When Si3N4 (P63/m) is measured, the shear modulus is 122 GPa (β, ceramic, hot-pressed, directional average) and the Young's modulus is 320 GPa (ceramic, hot-pressed, 0% open porosity).
Task: estimate the r²SCAN+rVV10 result for beta-Si3N4 in P63/m.
Answer: shear modulus μ 130 GPa and elastic modulus 334 GPa

Q: What does r²SCAN+rVV10 give for Cs2SrCdSb2 in Pmc21?
A: The shear modulus μ is 15.2 GPa, the elastic modulus is 37.4 GPa, the Poisson ratio (ν) is 0.23, the theoretical density is 5.30 g/cm3, the bulk modulus −V(∂P/∂V) is 23.0 GPa and the universal anisotropy index A^U is 0.38.

Q: What does r²SCAN+rVV10 give for Sr$_6$BiSb$_2$As in P2$_1$/c, no. 14?
A: The shear modulus μ is 11.6 GPa, the elastic modulus is 30.7 GPa, the Poisson ratio (ν) is 0.32, the theoretical density is 4.40 g/cm3, the bulk modulus −V(∂P/∂V) is 28.0 GPa and the universal anisotropy index A^U is 0.91.

Q: What does r2SCAN give for Hf4Ru5Si in R-3m?
A: The shear modulus μ is 109 GPa and the elastic modulus is 280 GPa.

Q: What does PBEsol give for Lu$_3$Sc in P6$_3$/mmc, no. 194?
A: The shear modulus μ is 35 GPa and the elastic modulus is 85 GPa.

Q: What does r2SCAN give for TbCoSn in Pnma, no. 62?
A: The shear modulus μ is 48.9 GPa, the elastic modulus is 121 GPa, the Poisson ratio (ν) is 0.24, the theoretical density is 8.82 g/cm3, the bulk modulus −V(∂P/∂V) is 76.1 GPa and the universal anisotropy index A^U is 0.42.

Q: What does r2SCAN give for SrCaPt2Ga4 in Amm2?
A: The shear modulus μ is 31.4 GPa, the elastic modulus is 80.9 GPa, the Poisson ratio (ν) is 0.29, the theoretical density is 8.06 g/cm3, the bulk modulus −V(∂P/∂V) is 58.3 GPa and the universal anisotropy index A^U is 1.1.

Q: What does r²SCAN+rVV10 give for CsLi2Cl3 in Pbcn?
A: The shear modulus μ is 9.1 GPa, the elastic modulus is 23.9 GPa, the Poisson ratio (ν) is 0.31, the theoretical density is 2.78 g/cm3, the bulk modulus −V(∂P/∂V) is 21.0 GPa and the universal anisotropy index A^U is 1.1.